First-principles data

According to DFT-PBEsol, CaInAsS [R3m] has a unit cell volume (hexagonal axes) of 354.9 Å³, a number of atoms in the cell of 12 and a volume per atom of 29.58 Å³. According to DFT-r2SCAN, Sr$_2$BiOsO$_6$ [C2/m] has a unit cell volume of 289.2 Å³ and a number of formula units Z of 2. According to DFT-PBEsol, LaYO$_3$ [P$\bar{6}$m2] has a unit cell volume of 101.1 Å³, a number of atoms in the cell of 5 and a volume per atom of 20.22 Å³. At the PET-OMat-S (machine-learned potential) level, B3As2Bi [P3m1] shows a unit cell volume (6 atoms) of 97.76 Å³ and a volume per atom of 16.29 Å³. According to r2SCAN+rVV10, C$_{13}$H$_8$BrN$_3$O [P$\bar{1}$] has a unit cell volume of 556.9 Å³ and a number of atoms in the cell of 52. At the SevenNet-l3i5 (machine-learned potential) level, RbClF [I4/mmm] shows a unit cell volume of 314.5 Å³, a number of atoms in the cell of 12 and a volume per atom of 26.21 Å³. At the DFT-PBEsol level, Cd$_3$BeSe$_4$ [R3m] shows a unit cell volume (hexagonal axes) of 605.2 Å³ and a number of formula units Z of 3. According to DFT-PBEsol, ReCoCuPb [F$\bar{4}$3m] has a unit cell volume of 233.7 Å³ and a number of formula units Z of 4. At the DFT-r2SCAN level, elpasolite Rb$_2$NaYF$_6$ shows a unit cell volume of 689.0 Å³, a number of atoms in the cell of 40 and a volume per atom of 17.23 Å³. At the r2SCAN+rVV10 level, Li$_3$YCl$_6$ [R3] shows a unit cell volume (hexagonal axes, 30 atoms) of 635.1 Å³ and a volume per atom of 21.17 Å³. At the DFT-r2SCAN level, LiMgBO3 [C2/c] shows a unit cell volume of 451.2 Å³ and a number of atoms in the cell of 48. According to PET-OMat-S (machine-learned potential), CdZnS$_2$ [Pmc2$_1$] has a unit cell volume of 184.2 Å³ and a number of formula units Z of 2. According to DFT-r2SCAN, Mn$_7$Fe [Im$\bar{3}$m] has a unit cell volume (16 atoms) of 219.2 Å³ and a volume per atom of 13.70 Å³. At the vdW-DF2 level, Aurivillius-phase SrBi$_2$Nb$_2$O$_9$ [Cmc2$_1$] shows a unit cell volume (Z = 4) of 842.2 Å³ and a volume per atom of 15.04 Å³. According to DFT-r2SCAN, NbAs [I4$_1$md] has a unit cell volume of 140.6 Å³ and a number of atoms in the cell of 8. According to DFT-r2SCAN, SrAgGa$_2$Ge [Imm2] has a unit cell volume of 212.1 Å³ and a number of atoms in the cell of 10. At the DFT-r2SCAN level, Ga$_6$N$_2$P$_2$SbAs [P1] shows a unit cell volume of 220.4 Å³ and a number of formula units Z of 1. At the DFT-PBE level, LaMnCo [Imma] shows a unit cell volume (12 atoms) of 208.2 Å³. According to r2SCAN+U, Ba$_3$HgCo$_2$O$_6$ [C2] has a unit cell volume of 424.1 Å³ and a number of atoms in the cell of 24. According to r2SCAN+rVV10, KPdTlP$_2$ [Cmcm] has a unit cell volume of 494.2 Å³ and a number of atoms in the cell of 20. At the HISS+SOC level, MgHgSnPbP$_4$ [I$\bar{4}$] shows a unit cell volume of 402.8 Å³ and a number of atoms in the cell of 16. According to DFT-r2SCAN, MgMn$_6$Sn$_3$Ge$_3$ [P$\bar{6}$m2] has a unit cell volume (13 atoms) of 214.9 Å³. At the r2SCANh level, Ca12Bi7AlGe12O48 [R-3] shows a unit cell volume (hexagonal axes) of 3180 Å³, a number of atoms in the cell of 240 and a volume per atom of 13.25 Å³. According to DFT-r2SCAN, Zr$_3$Pd$_2$Si$_4$ [C2/m] has a unit cell volume of 299.7 Å³ and a number of atoms in the cell of 18. According to DFT-r2SCAN, Sr2WO5 [P21/m] has a unit cell volume of 265.8 Å³ and a number of atoms in the cell of 16. At the PBEsol+D3(BJ) level, RbNaS [P4/nmm] shows a unit cell volume of 152.9 Å³, a number of formula units Z of 2 and a volume per atom of 25.49 Å³. At the DFT-PBEsol level, Sr$_2$NCl [R$\bar{3}$m] shows a unit cell volume (hexagonal axes, Z = 3) of 268.2 Å³. At the PET-OMat-S (machine-learned potential) level, TaNbW$_2$Te$_8$ [Pm] (remark: doubtful: it relaxed to a cell whose proportions differ from the given one's by over 8%) shows a unit cell volume of 329.8 Å³ and a number of formula units Z of 1. At the DFT-r2SCAN level, ScSn2 [Fd-3m] shows a unit cell volume of 617.5 Å³ and a number of formula units Z of 8. At the MACE-MPA-0 (machine-learned potential) level, high quartz (SiO$_2$) shows a unit cell volume (Z = 3) of 125.9 Å³ and a volume per atom of 13.98 Å³. At the SevenNet-l3i5 (machine-learned potential) level, MnFeZrGe2 [I-4m2] shows a unit cell volume of 152.7 Å³ and a number of formula units Z of 2. At the rigid-ion Morse (force field) level, MgZn$_2$O$_3$ [I4/mmm] shows a unit cell volume of 110.5 Å³ and a number of atoms in the cell of 12.